{"formula": "monoclinic TiTa₂Se₄", "sg": "#12", "xc": "r2SCAN meta-GGA", "dNN(Ta–Se) [Å]": 2.57, "dNN(Ti–Se) [Å]": 2.59}
{"formula": "monoclinic KSbP₂S₆", "sg": "#4", "xc": "r2SCAN meta-GGA", "dNN(P–S) [Å]": 1.96, "dNN(Sb–S) [Å]": 2.55, "dNN(K–S) [Å]": 3.26}
{"formula": "monoclinic Sc₂MnFeGe₂C", "sg": "#8", "xc": "r2SCAN meta-GGA", "dNN(Fe–C) [Å]": 1.84, "dNN(Mn–C) [Å]": 1.85, "dNN(Fe–Ge) [Å]": 2.38, "dNN(Mn–Ge) [Å]": 2.39, "dNN(Sc–C) [Å]": 2.39}
{"formula": "beta-AgVO₃", "sg": "#12", "xc": "r2SCAN meta-GGA", "dNN(V–O) [Å]": 1.62, "dNN(Ag–O) [Å]": 2.21}
{"formula": "monoclinic CePd₂Sn₂", "sg": "#11", "xc": "r2SCAN meta-GGA", "dNN(Pd–Sn) [Å]": 2.60, "dNN(Ce–Pd) [Å]": 3.27}
{"formula": "orthorhombic La₃Co₃Ga", "sg": "#63", "xc": "r2SCAN meta-GGA", "shortest Co–Co distance [Å]": 2.32, "dNN(Co–Ga) [Å]": 2.51, "dNN(La–Co) [Å]": 2.86}
{"formula": "orthorhombic MgCo₂Mn₂O₈", "sg": "#44", "xc": "r²SCAN+U", "dNN(Mn–O) [Å]": 1.86, "dNN(Co–O) [Å]": 1.90, "dNN(Mg–O) [Å]": 1.94}
{"formula": "InBi3", "sg": "C222", "xc": "r²SCAN+rVV10", "dNN(In–Bi) [Å]": 3.12, "shortest Bi–Bi distance [Å]": 3.25}
{"formula": "hexagonal YPd₂B", "sg": "#180", "xc": "r2SCAN meta-GGA", "dNN(Pd–B) [Å]": 2.08, "dNN(Y–B) [Å]": 2.96}
{"formula": "Th2CP", "sg": "R-3m", "xc": "r2SCAN meta-GGA", "dNN(Th–C) [Å]": 2.71, "dNN(Th–P) [Å]": 2.93}
{"formula": "orthorhombic NaCaPaS₄", "sg": "#74", "xc": "r²SCAN+rVV10", "dNN(Pa–S) [Å]": 2.57, "dNN(Na–S) [Å]": 2.70, "dNN(Ca–S) [Å]": 2.80}
{"formula": "rhombohedral K₂NaAsI₆", "sg": "#146", "xc": "r²SCAN+rVV10", "dNN(As–I) [Å]": 2.87, "dNN(Na–I) [Å]": 3.11, "dNN(K–I) [Å]": 3.46}
{"formula": "Ir2In9", "sg": "P21/c", "xc": "r2SCAN meta-GGA", "dNN(Ir–In) [Å]": 2.67}
{"formula": "monoclinic Y₆BS₅", "sg": "#12", "xc": "r2SCAN meta-GGA", "dNN(Y–B) [Å]": 2.59, "dNN(Y–S) [Å]": 2.76}
{"formula": "trigonal BaRuIrO₆", "sg": "#149", "xc": "r2SCAN meta-GGA", "dNN(Ru–O) [Å]": 1.94, "dNN(Ir–O) [Å]": 1.96, "dNN(Ba–O) [Å]": 2.69}
{"formula": "Ba6Pt2Au", "sg": "P-31m", "xc": "r²SCAN+rVV10", "dNN(Ba–Pt) [Å]": 3.11, "dNN(Ba–Au) [Å]": 3.24}
{"formula": "orthorhombic TiVRh₂", "sg": "#38", "xc": "r2SCAN meta-GGA", "dNN(Ti–V) [Å]": 2.56, "dNN(Ti–Rh) [Å]": 2.63}
{"formula": "Sc5Pt2Au2", "sg": "Cmce", "xc": "r2SCAN meta-GGA", "shortest Pt–Pt distance [Å]": 2.67, "dNN(Sc–Pt) [Å]": 2.69, "dNN(Sc–Au) [Å]": 2.79}
{"formula": "LaFeP", "sg": "P4/nmm", "xc": "r²SCAN+rVV10", "dNN(Fe–P) [Å]": 2.22, "dNN(La–P) [Å]": 3.00}
{"formula": "orthorhombic BaSeS₃", "sg": "#62", "xc": "r²SCAN+rVV10", "dNN(Se–S) [Å]": 2.21, "dNN(Ba–S) [Å]": 3.28}
{"formula": "Ge2VO6", "sg": "P21/c", "xc": "r²SCAN+U", "dNN(Ge–O) [Å]": 1.73, "dNN(V–O) [Å]": 1.76}
{"formula": "orthorhombic Cs₄Fe₃F₁₀", "sg": "#64", "xc": "r²SCAN+U", "dNN(Fe–F) [Å]": 1.94, "dNN(Cs–F) [Å]": 2.95}
{"formula": "tetragonal Nb₄Ru₅In", "sg": "#123", "xc": "r2SCAN meta-GGA", "dNN(Nb–Ru) [Å]": 2.68, "dNN(Ru–In) [Å]": 2.84}
{"formula": "orthorhombic SrPtSn₂", "sg": "#71", "xc": "r2SCAN meta-GGA", "dNN(Pt–Sn) [Å]": 2.70, "dNN(Sr–Sn) [Å]": 3.26, "dNN(Sr–Pt) [Å]": 3.52}